Calculated properties

Compound; Theory; Remark; Hole barrier [eV]
amorphous HfO₂ with a crystalline Ti₃Mo metal gate, with 7 O/nm² at the interface; r2SCAN with HSE06 band edges; "a learned potential made the glass; doubtful"; 4.262
amorphous SiO₂ with a V₃Ni metal gate; r2SCAN with HSE06 band edges; "a learned potential made the glass; doubtful"; 5.12
amorphous SiO₂ with an AlCu metal gate; r2SCAN with HSE06 band edges; "a learned potential made the glass; doubtful"; 5.115
amorphous HfO₂ with a CdPd metal gate; r2SCAN with HSE06 band edges; "a learned potential made the glass; doubtful"; 3.84
amorphous HfO₂ with an Y₃Ti metal gate; r2SCAN with HSE06 band edges; "a learned potential made the glass; doubtful"; 4.53
amorphous ZrO₂ with an Al metal gate; r2SCAN with HSE06 band edges; "a learned potential made the glass; doubtful"; 4.287
amorphous HfSiO₄ with a crystalline Cu₃Ta metal gate; r2SCAN with HSE06 band edges; "a learned potential made the glass; doubtful"; 4.502
amorphous ZrO₂ with a largely disordered Zr₃Cu metal gate; r2SCAN with HSE06 band edges; "a learned potential made the glass; doubtful"; 4.243
film of amorphous Sc₀.₉Sr₀.₁O₁.₄₅ on 4H-SiC; r2SCAN with hybrid band edges; a learned potential made the glass; 2.194
film of amorphous B₀.₈Al₀.₂O₁.₅ on GaN; r2SCAN with hybrid band edges; a learned potential made the glass; 1.714
amorphous ZrO₂ with a largely disordered Y₃Mg metal gate; r2SCAN with HSE06 band edges; "a learned potential made the glass; doubtful"; 4.398
amorphous ZrO₂ with an Al₃Pt metal gate; r2SCAN with HSE06 band edges; "a learned potential made the glass; doubtful"; 4.261
film of amorphous Nb₀.₈Sn₀.₂O₂.₄ on GaN; r2SCAN with hybrid band edges; a learned potential made the glass; 1.47
amorphous ZrO₂ with an Ir₃Nb metal gate; r2SCAN with HSE06 band edges; "a learned potential made the glass; doubtful"; 3.401
film of amorphous Si₀.₈Hf₀.₂O₁.₇₁N₀.₁₉ on 4H-SiC; r2SCAN with hybrid band edges; a learned potential made the glass; 2.362
amorphous Al₂O₃ with a largely disordered Y metal gate, with 4.5 O/nm² at the interface; r2SCAN with HSE06 band edges; "a learned potential made the glass; doubtful"; 5.17
amorphous Si0.9Dy0.1O1.95 on 4H-SiC; r2SCAN with hybrid band edges; "a learned potential made the glass; 4f levels left out"; 3.27
film of amorphous Sc₀.₉Nd₀.₁O₁.₅ on GaN; r2SCAN with hybrid band edges; "a learned potential made the glass; 4f levels left out"; 0.856
NbPt on amorphous SiO2; r2SCAN with HSE06 band edges; "a learned potential made the glass; doubtful"; 4.97
amorphous HfO₂ with a crystalline AgRh metal gate; r2SCAN with HSE06 band edges; "a learned potential made the glass; doubtful"; 3.113
amorphous Al₂O₃ with a crystalline Hf₃WN₄ metal gate; r2SCAN with HSE06 band edges; "a learned potential made the glass; doubtful"; 3.422
film of amorphous Ta₀.₈Si₀.₂O₂.₄ on GaN; r2SCAN with hybrid band edges; a learned potential made the glass; 1.556
amorphous HfSiO₄ with a crystalline NbC metal gate, with 7 O/nm² at the interface; r2SCAN with HSE06 band edges; "a learned potential made the glass; doubtful"; 4.299
amorphous HfO₂ with a crystalline Ag₃Cd metal gate, with 4.5 O/nm² at the interface; r2SCAN with HSE06 band edges; "a learned potential made the glass; doubtful"; 2.708
amorphous HfO₂ with an Al₃Be metal gate; r2SCAN with HSE06 band edges; "a learned potential made the glass; doubtful"; 4.477
amorphous ZrO₂ with a crystalline Os₃Zn metal gate, with 4.5 O/nm² at the interface; r2SCAN with HSE06 band edges; "a learned potential made the glass; doubtful"; 2.977
amorphous Al₂O₃ with a largely disordered LaPt metal gate, with 2 O/nm² at the interface; r2SCAN with HSE06 band edges; "a learned potential made the glass; doubtful"; 4.916
amorphous Al₂O₃ with a crystalline Cu₃Nb metal gate, with 2 O/nm² at the interface; r2SCAN with HSE06 band edges; "a learned potential made the glass; doubtful"; 3.871